First-principles data

We ran DFT (PBEsol) on Cu2UP2 [P-3m1, #164] and found that its calculated band gap is 0.00 eV.
We ran r2SCAN meta-GGA on Sn4FeMn [I4/mcm, #140] and found that its calculated band gap is 0.00 eV.
When GaLiBr3 [P21/m, #11] is calculated with HSE06 hybrid DFT, the calculated band gap is 4.20 eV.
We ran r2SCAN+rVV10 on C6H11BrO2 [P21/c, #14] and found that its calculated band gap is 5.45 eV.